Be5Al3B4 in I-42m was studied in r²SCAN, where its magnetic moment per formula unit equals 0.00 μB.
Ta2Ni7 in C2/m was studied in r²SCAN, where its magnetic moment per formula unit equals 0.00 μB.